Computed values

Formula  Symmetry  Theory  Remark  Result
CGe2Pb5  I-42m  PET-MAD-S 1.6 (machine-learned potential)  -  unit-cell volume (16 atoms) 482.7 Å³
In4AsBi3  P-43m  optB88-vdW  -  cell volume V (8 atoms) 303.3 Å³
ordered MoS1.75Se0.25  Cm  PET-MAD-S 1.6+D3(BJ) (machine-learned potential)  -  volume of the unit cell (24 atoms) 437.0 Å³; volume per atom 18.21 Å³
Li3Os3PdO8  R-3m  PET-OMat-S (machine-learned potential)  -  unit cell volume (hexagonal axes, Z = 3) 476.8 Å³
GeSc2Se4  R3m  r2SCAN+rVV10  -  unit cell volume (hexagonal axes) 514.8 Å³; number of formula units Z 3; volume per atom 24.51 Å³
BaCaO2  P4/mmm  MACE-MPA-0 (machine-learned potential)  -  unit cell volume 73.80 Å³; number of formula units Z 1
ZrTiS6  P-1  r2SCAN+D3(BJ)  -  volume of the conventional unit cell 314.1 Å³; number of formula units Z 2; volume per atom 19.63 Å³
Sc2Ga2SnO8  C2/m  PBEsol  -  unit cell volume (26 atoms) 303.3 Å³
V19Te16  Pm  r2SCAN+rVV10  -  unit cell volume (35 atoms) 778.4 Å³
Ba16PbPt7O24  Amm2  r2SCAN  -  unit cell volume 1722 Å³; number of formula units Z 2
Ti3C2Si  P63/mmc  SevenNet-l3i5 (machine-learned potential)  -  unit cell volume (12 atoms) 145.2 Å³
CsRe2O6  Cmmm  r2SCAN  -  unit cell volume 271.4 Å³; number of formula units Z 2
SrIrCoSi2  I-4m2  LAK  -  volume of the conventional unit cell 174.5 Å³; number of atoms in the cell 10
RuNiGeSi  Pm  LDA  -  unit cell volume 103.1 Å³; number of formula units Z 2; volume per atom 12.88 Å³
PtRu  R-3m  LDA  -  unit-cell volume (hexagonal axes, 6 atoms) 83.56 Å³; volume per atom 13.93 Å³
Ga5As4Sb  I-4m2  MACE-MPA-0 (machine-learned potential)  -  unit cell volume 496.4 Å³; number of formula units Z 2; volume per atom 24.82 Å³
BaSr5SSe3Te2  Cm  PBEsol  -  unit cell volume 770.8 Å³; number of atoms in the cell 24
Ca2RhAgN  P4/mmm  MACE-MPA-0 (machine-learned potential)  -  volume of the unit cell (5 atoms) 96.15 Å³
ReFeNi2  Pmma  r2SCAN  -  volume of the conventional unit cell 755.2 Å³; number of formula units Z 16
Hf2Nb3BeGeSi2  Pnma  PBEsol  -  volume of the unit cell 572.8 Å³; number of atoms in the cell 36
ordered V2Si0.5Sn0.5C  P-6m2  HSE06  -  unit-cell volume (8 atoms) 95.80 Å³
GaAl3Sb4  Cm  AM05  -  unit-cell volume 473.0 Å³; number of formula units Z 2
Rb2Li2CaZnSe4  C222  PBEsol  -  cell volume V 535.0 Å³; number of atoms in the cell 20
Ni3Cu3Si2  R-3m  PET-OMat-S (machine-learned potential)  -  cell volume V (hexagonal axes, 24 atoms) 271.6 Å³
CmPd2  Fd-3m  HSE06  not the ground state  volume of the conventional unit cell (24 atoms) 461.0 Å³
3R-molybdenum diselenide  -  PET-OMat-S+D3(BJ) (machine-learned potential)  -  unit cell volume (hexagonal axes, 9 atoms) 177.4 Å³
TaAu  P4/nmm  PBEsol  -  unit cell volume 68.90 Å³; number of formula units Z 2; volume per atom 17.23 Å³
Lu2SiO5  P21/c  PET-OMat-S (machine-learned potential)  -  unit-cell volume 395.1 Å³; number of atoms in the cell 32; volume per atom 12.35 Å³
Mo3PtSe2S2Te4  Cm  PET-MAD-S 1.6 (machine-learned potential)  -  volume of the unit cell (24 atoms) 546.6 Å³
Pd6MgIn  Cmmm  r2SCAN  -  cell volume 251.2 Å³; number of atoms in the cell 16
SrAcAlTiO6  P4/nmm  HSE06  -  unit cell volume (20 atoms) 232.0 Å³
B3 magnesium oxide  -  PET-OMat-S (machine-learned potential)  -  volume of the conventional unit cell (8 atoms) 98.31 Å³